DFT results

## TiMo11 in Cmmm
DFT (r2SCAN) results
elastic stiffness C11: 405 GPa
elastic stiffness C12: 214 GPa
elastic stiffness C13: 154 GPa
elastic stiffness C22: 409 GPa
elastic stiffness C23: 152 GPa
elastic stiffness C33: 468 GPa

## La6MgRu2 in C2/m
DFT (r2SCAN) results
remark: metallic, and in good metals electrons carry most of the heat
B/G ratio: 2.07
longitudinal elastic wave velocity (vl): 2.97 km/s
transverse speed of sound: 1.61 km/s
average acoustic velocity: 1.80 km/s
Debye temperature: 173 K
κph,min: 0.36 W m⁻¹ K⁻¹

## Pb2VO(SeO3)3 in P21/c
r²SCAN+U results
distance to the convex hull: 0.0 meV per atom
D_calc: 6.01 g/cm3
formation energy per atom including spin-orbit coupling: -1.355 eV/atom

## Ba2Pt3SnO12 in Cm
hybrid DFT (HSE06) results
calculated minimum direct band gap: 0.23 eV

## CuGa(SO4)2 in C2/m, p-type carriers
r²SCAN+SOC results
remark: The holes are so heavy that they may hop rather than move in bands, which the calculation assumes
maximum PF/τ at 300 K: 7.4 ×10¹⁰ W/(m K² s)
maximum PF/τ at 600 K: 5.7 ×10¹⁰ W/(m K² s)
maximum PF/τ at 900 K: 4.2 ×10¹⁰ W/(m K² s)

## K2NiF4-type calcium orthogermanate
DFT (r2SCAN) results
net magnetization: 0.0 μB/atom

## CaFeTeO6 in P312
r²SCAN+U results
net magnetization: 0.4 μB/atom

## NiSn in P6_3/mmc
hybrid DFT (HSE06) results
DOS near EF (about ±0.4 eV): 0.387 states/eV per atom
maximum phonon frequency at Γ (simulation cell): 261.7 cm⁻¹

## Li2CrVSe4 in P2/m
r²SCAN+SOC results
spin magnetization: 0.39 T

## ordered Rb0.5Li0.5IBr3 in P1
r²SCAN+rVV10 results
modulus of the lithium nuclear quadrupole coupling e²Qq/h: 0.088 MHz
highest Li NQR frequency: 0.046 MHz

## WSe2 monolayer supported on ZrSiTe
r²SCAN+rVV10 results
unrelaxed work of adhesion: 0.292 J/m²
interfacial separation d_int: 3.59 Å
contact work function: 4.91 eV
change in vacuum level upon adsorption of the 2D material: -0.00168 eV

## DyHoO2Te in P2_1/m
hybrid DFT (HSE06) results
remark: 4f levels left out
calculated energy band gap: 2.6 eV

## Hf6NbIn5 in Cmmm
DFT (r2SCAN) results
EFG Vzz (Nb): -4.87 ×10²¹ V/m²
niobium electric field gradient (EFG) asymmetry parameter: 0.69
modulus of the niobium nuclear quadrupole coupling e²Qq/h: 37.7 MHz
highest Nb NQR frequency: 6.04 MHz

## SrSn2Se3 in Pmc2_1
r²SCAN+rVV10 results
occupation n_5s per Sn atom: 1.8
barycentre of the filled part of the Sn 5s band referenced to the valence band edge Ev: -6.16 eV
occupation n_5p per Sn atom: 1.8
occupation n_4p per Se atom: 4.8
barycentre of the filled part of the Se 4p band referenced to the valence band edge Ev: -2.90 eV

## delta-Pd2Al3 in P-3m1, W atom occupying an Al lattice site (6-fold site), site fraction 1/18
DFT (r2SCAN) results
DOS near EF (about ±0.4 eV): 0.349 states/eV per atom

## Hf2V3Ni in R-3m
DFT (r2SCAN) results
electrical resistivity along the a axis at 300 K: 56 micro-ohm cm
ρc(300 K): 89 micro-ohm cm